According to BEEF-vdW, YbAl2 (Fd-3m) has a density of states within about 0.4 eV of the Fermi level of 0.470 states/eV per atom.

According to r2SCAN, AuPtCaSr (Amm2, orthorhombic) has a unscreened plasma energy of free electrons of 4.14 eV, a least unscreened plasma energy over polarisations of 3.30 eV, a lowest plasmon of 1.23 eV, a width of clear window above plasmon of 0.00 eV, a sunlight absorbed by an opaque piece of 52 % and a daylight through a 10 nm film of 31 %.

At the r2SCAN level, a randomly substituted solid solution of Ni$_{0.746}$Pt$_{0.254}$ (Fm$\bar{3}$m, cubic) shows a volume of 12.0 Å³ per atom.

At the r2SCAN+rVV10 with HSE06 band edges level, a Br interstitial in Rb$_{2}$OHBr (P2$_{1}$/m, monoclinic) (at the chemical potential limit most favorable to the defect) shows a formation energy with Fermi level in mid gap of 2.66 eV.

At the r2SCAN shifted to the HSE06 gap level, LiPbPuO5 (C2/c) shows a refractive index at long wavelengths of 2.23, an electronic permittivity of 4.98, a refractive index at 589 nm of 2.37, a birefringence at long wavelengths of 0.171, a birefringence at 589 nm of 0.159 and a Abbe number of 10.

At the r2SCAN+D3(BJ) level, C$_{8}$H$_{7}$SbTe$_{2}$ (P2$_{1}$, monoclinic) shows a theoretical band gap of 0.75 eV.

According to MGGAC, a thin (110)-oriented layer of MgCaSrP$_{2}$ (~8 Å thick, indexed on the ordered crystal's axes, outermost Ca replaced by Ba) has an electron affinity of 1.12 eV.

According to r2SCAN, Ta5Nb4 (Fmmm) has a bulk modulus of 191 GPa.

At the LDA level, ZnTi$_{8}$C$_{4}$ (I4/m, tetragonal) (remark: doubtful: the average over energy may be far from the value at the Fermi level itself, and can even change the other way) shows a density of states within about 0.4 eV of the Fermi level of 0.722 states/eV per atom.

At the r2SCAN level, Ni$_{3}$W$_{2}$Si (Amm2, orthorhombic) shows a mean Bader charge (W) of 0.55 e, a mean Bader charge (Ni) of -0.43 e and a mean Bader charge (Si) of 0.18 e.

At the HSE06 level, Ir$_{2}$FeIn (Fm$\bar{3}$m, cubic) (in the MgFeIr$_{2}$ lattice) shows a net magnetic moment of 1.19 μB per atom.

According to r2SCAN+rVV10, TaNbSnTe6 (Cm) has a mean distance from Ta to its 6 nearest neighbours of 2.805 Å and a mean distance from Nb to its 6 nearest neighbours of 2.817 Å.

At the r2SCAN level, La3Cu2Zn (Cmmm) shows an interband ε2 (3 eV) of 8.7 and an interband ε2 (5 eV) of 6.7.

According to r2SCAN, NiNbP$_{2}$ (P6$_{3}$/mmc, hexagonal) has a permittivity at 633 nm (ε1) of 6.9 and a permittivity at 633 nm (ε2) of 18.

At the r2SCAN+rVV10 and r2SCAN level, SnBa$_{4}$P$_{4}$ (P4$_{2}$/nmc, tetragonal) shows an electron Frohlich coupling of 1.82, an electron polaron binding of 50 meV, a hole Frohlich coupling of 1.72, a hole polaron binding of 47 meV, a hole polaron mass of 1.3 m_e and a mean longitudinal polar phonon of 27 meV.

At the DD-RSH-CAM level, Mg at the In position in InBiS$_{3}$ (Pnma, orthorhombic) shows a transition level above valence band (+1/-1) of 0.74 eV and a transition level below conduction band (+1/-1) of 1.55 eV.

According to r2SCAN, RuP$_{3}$ (P$\bar{1}$, triclinic) (T/K = 600) has a frequency below which heat is carried in 100 nm grains (50%) of 120 cm-1 and a frequency below which heat is carried in 100 nm grains (90%) of 228 cm-1.

At the HSE06 level, NbOIBrCl (C2, monoclinic) shows a theoretical band gap of 2.10 eV.

According to PBEsol, Al$_{2}$NiHf$_{6}$ (P$\bar{6}$2m, hexagonal) has a lowest optical phonon at the zone centre (negative if imaginary) of 91.71 cm⁻¹.

At the r2SCAN+rVV10 level, Rb3HPo (Pm-3m) shows an energy above hull of 0.0 meV/atom, a cohesive energy of 2.25 eV/atom, a density of 4.36 g/cm³ and a formation energy with spin-orbit coupling of -0.752 eV/atom.

At the r2SCAN with HSE06 band edges level, F at the O position in double perovskite InBa$_{2}$SbO$_{6}$ (at the chemical potential limit most favorable to the defect) (remark: further charges may be stable) shows a formation energy with Fermi level at valence band top (charge +1) of -1.89 eV and a formation energy with Fermi level at valence band top (charge 0) of 0.72 eV.

At the r2SCAN+rVV10 level, HgCa$_{2}$Br$_{6}$ (C2/m, monoclinic) shows a field gradient Vzz (Ca) of 0.57 ×10²¹ V/m², a field gradient's asymmetry (Ca) of 0.18, a quadrupole coupling size (Ca) of 0.560 MHz and a highest NQR line (Ca) of 0.120 MHz.

According to LDA, Cr3CoSn2 (P4mm) (remark: doubtful) has a volume of 13.5 Å³ per atom.

According to r2SCAN, CdMg$_{5}$S$_{6}$ (C2/m, monoclinic) has a volume of 18.1 Å³ per atom.